DFT results

When monoclinic Ni3AlAg2Cu9 (Cm) is calculated with HISS, the magnetic moment is 0.2 μB/atom.
When triclinic Na2Co5Mo4O16Cl4 (P-1) is calculated with r2SCAN+U, the magnetic moment is 0.3 μB/atom.
We ran r2SCAN on cubic NbFeNiAl (F-43m) and found that its magnetic moment is 0.5 μB/atom.
When orthorhombic Y2Co2Se5 (Imm2) is calculated with r2SCAN+rVV10, the magnetic moment is 0.0 μB/atom.
When trigonal Mn2Rh3Ge (P-3m1) (external pressure of 6 GPa) is calculated with rVV10, the magnetic moment is 1.5 μB/atom.
We ran HSE06 on Li2ScMnSe4 (P2/m) and found that its magnetic moment is 0.5 μB/atom.
We ran r2SCAN on Ag2CdSiS4 (Pmn21) and found that its magnetic moment is 0.0 μB/atom.
When trigonal PbMgCoF6 (P-31c) is calculated with r2SCAN+U, the magnetic moment is 0.3 μB/atom.